Calculated properties

| Crystal | Symmetry | System | Method | Remark | Result |
|---|---|---|---|---|---|
| CsNa₂Be₆B₅O₁₅ | C2 | - | r²SCAN | signs depend on the cell's orientation | d22 coefficient for second-harmonic generation 0.63 pm/V; d23 coefficient for second-harmonic generation -0.46 pm/V; d14 coefficient for second-harmonic generation -0.21 pm/V; d16 coefficient for second-harmonic generation 0.01 pm/V |
| Hf₅ZrSe₃ (hafnium zirconium selenide) | R3 | lattice fixed to that of Hf₅ZrS₃ | r²SCAN | - | bulk modulus B 167 GPa |
| NbNi₆Sb (niobium nickel antimonide) | Pmm2 | - | r²SCAN | - | size of the Sb NMR quadrupolar coupling CQ 19.7 MHz; highest nuclear quadrupole resonance frequency of antimony 5.78 MHz |
| libethenite-type Co₂PO₅H | - | - | r2SCAN+U | - | density-of-states mass of conduction electrons 14 m0; conduction-band effective DOS at 300 K 1.3e+21 per cm³; spacing of the two lowest conduction bands in the spin channel of the CBM 0.20 eV; mh* 3.5 m0; effective hole mass for density of states calculations 4.8 m0; effective density of states in the valence band at 300 K 2.6e+20 per cm³ |